Task: estimate the r²SCAN result for Cs2NaYH3F3 in R3m.
Answer: total magnetization 0.00 μB per formula unit